Simulation summary

## Hf7ZrO16 (space group #2), native Hf interstitial (Hf_i)
HSE results
remark: further charges may be stable
transition level above valence band (+1/0): 4.68 eV
transition level below conduction band (+1/0): 0.90 eV

## InGaZnO4 (space group #10), defect pair of an Al atom occupying a Zn lattice site and an interstitial H atom (Al_Zn–H_i), modeled as an ordered alloy
PBE0 results
remark: at or just beyond a band edge in HSE06
transition level above valence band (+2/0): 3.52 eV
transition level below conduction band (+2/0): 0.16 eV